Calculations on cubic SrVO3 (Pm-3m, #221) ([110] axis strained uniaxially by +1%) with PBEsol (remark: doubtful) yield a magnetization M of 0.06 Bohr magnetons per atom. With r²SCAN+rVV10, we obtain for tetragonal BaPbTe (barium lead telluride) (P4/nmm, #129) a magnetization M of 0.00 Bohr magnetons per atom. With r2SCAN, we obtain for Ba3O2(O2) (I4mm) a magnetization M of 0.00 Bohr magnetons per atom. With r²SCAN+U, we obtain for LiNiRuO4 (Imma) a magnetization M of 0.14 Bohr magnetons per atom. With r2SCAN, we obtain for rhombohedral Ti2AlN (titanium aluminum nitride) (R-3m, #166) a magnetization M of 0.00 Bohr magnetons per atom. Calculations on Ba3Nb6Si4O26 (P-62m) with r2SCAN yield a magnetization M of 0.00 Bohr magnetons per atom. With r2SCAN, we obtain for triclinic Cs2LuYSi2S8 (P1, #1) a magnetization M of 0.00 Bohr magnetons per atom. Calculations on orthorhombic InAlN2 (indium aluminum nitride) (Pna21, #33) with r2SCAN yield a magnetization M of 0.00 Bohr magnetons per atom. With v2-sregTM, we obtain for tetragonal intermetallic Mn4NiGa5 (P4/mmm, #123) a magnetization M of 1.02 Bohr magnetons per atom. Calculations on tetragonal intermetallic Ca3LaZn4 (P4/mmm, #123) with r2SCAN yield a magnetization M of 0.03 Bohr magnetons per atom. With r2SCAN, we obtain for triclinic Ni4Pt2Ge (nickel platinum germanide) (P1, #1) a magnetization M of 0.35 Bohr magnetons per atom. With MS-B86bl, we obtain for austenite (Fe) ([110] axis strained uniaxially by -0.5%) a magnetization M of 2.67 Bohr magnetons per atom. As measured, Fe (fcc, Fm-3m) has a saturation moment per atom of 2.5 μB (film, metastable fcc, epitaxial, high-spin, lattice constant 3.65 A). Calculations on B2 ScCd (Pm-3m) with r2SCAN yield a magnetization M of 0.00 Bohr magnetons per atom. With r2SCAN, we obtain for orthorhombic Zn3HfO5 (zinc hafnium oxide) (Pbcm, #57) a magnetization M of 0.00 Bohr magnetons per atom. With r²SCAN+U, we obtain for tetragonal Mn2O(SO4) (I41/amd, #141) a magnetization M of 0.00 Bohr magnetons per atom. Calculations on triclinic PuBr3F (P1, #1) with r²SCAN+rVV10 yield a magnetization M of 0.80 Bohr magnetons per atom.